First-principles data

crystal  space group  case  measured  theory  remark  result
SnGaAuPdBa  P4/nmm, No. 129  -  -  r2SCAN  -  absolute value of the nuclear quadrupole coupling constant of gallium 11.4 MHz; highest nuclear quadrupole resonance frequency of gallium 5.68 MHz; electric field gradient (EFG) Vzz at tin nuclei 6.21 ×10²¹ V/m²; quadrupole asymmetry parameter for tin 0.00
Ca3V2O8 (201) [C2/m] grown on Cu2CdSnS4 (103) [I-42m]  -  -  -  r2SCAN+rVV10  -  work per unit area to separate the interface into two free surfaces 0.85 J/m²; shortest distance across the interface 2.03 angstrom; interface dipole (ID) -0.97 eV
CrLi3O4  Pc, No. 7  -  -  HSE06  -  calculated energy band gap 2.38 eV
CrBi2O6  Aea2, No. 41  -  -  HSE06  -  ion-clamped dielectric constant 5.85; index of refraction 2.42; optical birefringence 0.097; reflectance R (hν < Eg) 0.172; electronic polarizability volume 18.4 Å³ per formula unit
Ta2Sn2Pb4O13  Imm2, No. 44  -  -  r2SCAN  -  average volume per atom 14.3 Å3/atom
YLaO4  Cm, No. 8  -  -  HISS  doubtful: the k-points may have missed a band edge, or a crossing of bands  calculated min. direct gap 6.584 eV
CdSrKBr5  C2/c, No. 15  -  -  r2SCAN+rVV10  -  absolute value of the nuclear quadrupole coupling constant of strontium 37.1 MHz; highest nuclear quadrupole resonance frequency of strontium 6.16 MHz; electric field gradient (EFG) Vzz at cadmium nuclei 2.96 ×10²¹ V/m²; quadrupole asymmetry parameter for cadmium 0.96
NaTlBaCl6  P312  -  -  r2SCAN+rVV10  -  average Bader volume per Na atom 8.8 Å^3; average Bader volume per Tl atom 17.6 Å^3; average Bader volume per Ba atom 28.4 Å^3; average Bader volume per Cl atom 34.9 Å^3
SnZnCu2O4  C2/m, No. 12  -  -  PBEsol  -  GH 40.20 GPa; isotropic Young's modulus in the Voigt–Reuss–Hill (VRH) scheme 109.5 GPa; Voigt-Reuss-Hill Poisson ratio ν_VRH 0.362; polycrystalline longitudinal sound velocity 5.447 km s⁻¹; transverse wave speed cT in a polycrystalline solid 2.530 km s⁻¹
Ag2PtBa4  C2/m, No. 12  -  -  r2SCAN  metallic, and in good metals electrons carry most of the heat  K/G 1.93; compressional wave velocity 2.47 km s⁻¹; shear wave velocity 1.37 km s⁻¹; Debye-averaged speed of sound 1.52 km s⁻¹; Debye temperature 133 K; glass limit of κ_lat 0.25 W m-1 K-1
Mn(CO3)2  P21/c  -  -  r2SCAN+U  -  magnetic Curie temperature 17 K; magnetic transition temperature (MFA) 31 K; TCW 31 K; energy width of the spin-wave spectrum 12 meV; spin stiffness D 11 meV Å²; exchange stiffness constant Aex 0.14 pJ/m
CoCrF6  P-1  -  -  r2SCAN+U  -  formation energy relative to the convex hull 0.0 meV atom⁻¹; mass density 4.03 g/cm^3
InGa4As5  Cm  -  Ga0.8In0.2As (alloy, F-43m): band gap 1.13 eV (film, 300 K, direct; epitaxial single crystal on (100) GaAs, n = 1e17-1e18 cm-3, electroreflectance)  BEEF-vdW  -  calculated min. direct gap 0.151 eV
ZnHg4Te5  R3m, No. 160  (11-23) facet  -  r2SCAN+rVV10  -  surface energy 0.31 J/m²
Sr2CN2BrI  Cm  -  -  PET-MAD-S 1.6 (machine-learned potential)  -  average volume per atom 25.6 Å3/atom
AuCs2Br  P4/mmm, No. 123  -  -  HSE06  -  softest optical mode frequency at q = 0 (negative if unstable) 33.73 cm⁻¹
CaLa2Rh4As3  P-4m2  -  -  r2SCAN  -  average Bader volume per Ca atom 12.3 Å^3; average Bader volume per La atom 21.1 Å^3; average Bader volume per Rh atom 20.2 Å^3; average Bader volume per As atom 20.2 Å^3
a-Si0.81Al0.19O0.799N0.737  -  -  -  r2SCAN+rVV10  a learned potential made the glass  harmonic lattice specific heat CV at 100 K 0.197 kJ/(kg K); harmonic lattice specific heat CV at 150 K 0.354 kJ/(kg K); harmonic lattice specific heat CV at 200 K 0.494 kJ/(kg K); harmonic lattice specific heat CV at 250 K 0.615 kJ/(kg K); harmonic lattice specific heat CV at room temperature 0.717 kJ/(kg K); harmonic lattice specific heat CV at 400 K 0.869 kJ/(kg K)
monoclinic HfO2  P21/c  S on O's site next to a vacancy of O  -  HSE06  S_O–v_O(+8) is lower with its parts further apart; S_O–v_O(+8) has rearranged away from the named sites; S_O–v_O(+8) may not be converged; the host may rearrange around S_O–v_O(+8); the host may rearrange around S_O(+6); S_O(+6) may not be converged; a level of S_O–v_O may be missing  association energy (S_O^+6 + V_O^+2 -> (S_O–V_O)^+8, positive means attraction) -1.86 eV
MgZn3Te4  I-42m  (001) surface, ending in half a plane of Zn over 2 Te, from the bulk band edges  -  HSE06  -  E_vac − E_CBM 3.21 eV
GaLaSr2O5  Fmmm, No. 69  hydrogen interstitial (H_i), growth conditions giving the lowest defect formation energy  -  r2SCAN with HSE06 band edges  -  formation energy (charge +1, Fermi level at VBM) -1.84 eV; formation energy (charge -1, Fermi level at VBM) 4.86 eV
AuRh3La6  P21/m, No. 11  -  -  r2SCAN  metallic, and in good metals electrons carry most of the heat  K/G 3.56; compressional wave velocity 2.91 km s⁻¹; shear wave velocity 1.32 km s⁻¹; Debye-averaged speed of sound 1.48 km s⁻¹; Debye temperature 143 K; glass limit of κ_lat 0.32 W m-1 K-1
InZn2OF5  Cmmm, No. 65  -  -  r2SCAN+rVV10  -  magnetization M 0.00 μB/atom
Cu2V0.5As1.5O7  C2/c, No. 15  statistically disordered mixed crystal  -  r2SCAN  -  heat of formation -1.30 eV atom⁻¹
Ba2CeS4  Pbam  -  -  r2SCAN+rVV10  -  formation energy relative to the convex hull 6 meV atom⁻¹; cohesive energy Ec 5.32 eV atom⁻¹; mass density 4.35 g/cm^3
ZnNa2GeS3Te  Cm, No. 8  -  -  SevenNet-0 (machine-learned potential)  -  softest optical mode frequency at q = 0 (negative if unstable) 52.72 cm⁻¹
SnPbNa2Cl6  R3, No. 146  -3% axial strain in the [0001] direction  -  PBEsol  -  softest optical mode frequency at q = 0 (negative if unstable) 53.65 cm⁻¹; mean electronic dielectric constant ε∞ 3.774; directionally averaged long-wavelength refractive index 1.943; extraordinary minus ordinary refractive index -0.021
LiCs2AsO4  Cmc21, No. 36  -  -  r2SCAN  -  electron DOS effective mass 0.44 mₑ; Nc at room temperature 7.4e+18 per cm³; energy separation between the two lowest conduction bands 1.41 eV; mh* 7.7 mₑ; valence-band density-of-states effective mass 12 mₑ; effective density of states at the valence band edge at room temperature 1e+21 per cm³
ZnMg3La  P21/m, No. 11  -  -  r2SCAN  -  N(EF) 0.75 per eV per atom
3R-WS2  R3m  -  -  HSE06+SOC  -  Seebeck coefficient Sa of the undoped material at 900 K -150 μV/K; intrinsic c-axis thermopower at 900 K -22 μV/K
NiPt2Ta  I4/mmm, No. 139  -  -  r2SCAN  -  mass density 18.06 g/cm^3; mean nearest-neighbour (NN) spacing 2.725 angstrom; lattice parameter along the a axis 3.853 angstrom; c lattice constant 7.799 angstrom; min. NN distance for Pt 2.725 angstrom
MgYSi2  I41/amd, No. 141  -  -  r2SCAN  -  plasma frequency 3.08 eV; Fermi velocity vF (rms) 5.61 ×10⁵ m/s; ρ0λ product 32.6 ×10⁻¹⁶ Ω m²; lowest plasma frequency ωp 1.85 eV; largest principal plasma frequency 3.54 eV; figure of merit ρλ along the optimal transport axis 25.8 ×10⁻¹⁶ Ω m²